Calculated properties

optB88-vdW predicts that tetragonal HfGeTe [P4/nmm] has a unit cell volume of 133.8 Å³, a number of formula units Z of 2 and a volume per atom of 22.30 Å³.
r2SCAN gives rhombohedral MgNiAs [R-3m] a volume of the conventional unit cell (hexagonal axes) of 279.4 Å³ and a number of formula units Z of 6.
r2SCAN predicts that HfNb3Se6 [R-3] has a volume of the conventional unit cell (hexagonal axes, 60 atoms) of 1451 Å³.
MACE-MPA-0 (machine-learned potential) gives monoclinic CoPtRu6Si8 [Pm] a volume of the unit cell (Z = 1) of 219.4 Å³ and a volume per atom of 13.72 Å³.
PBE gives hexagonal Ru4GeSi [P-6m2] a unit-cell volume of 83.04 Å³ and a number of formula units Z of 1.
SevenNet-l3i5 (machine-learned potential) predicts that monoclinic BaSbO3 [C2/m] has a unit cell volume of 315.4 Å³ and a number of formula units Z of 4.
r2SCAN+rVV10 gives monoclinic GaAlS2Se [Cm] a unit cell volume of 225.7 Å³ and a number of formula units Z of 2.
r2SCAN predicts that TaSi [Fm-3m] has a volume of the unit cell (Z = 4) of 135.5 Å³ and a volume per atom of 16.94 Å³.
r2SCAN gives tetragonal TlAgGeTe3 [P4/mcc] a unit-cell volume of 1611 Å³ and a number of formula units Z of 8.
HISS gives cubic BaNpO3 [Pm-3m] a unit cell volume (5 atoms) of 85.22 Å³.
r2SCAN gives alpha-cristobalite GeO2 [P4_12_12] a unit cell volume (12 atoms) of 176.0 Å³.
HSE06 predicts that B5N3AsP [Amm2] has a conventional cell volume (Z = 2) of 210.7 Å³.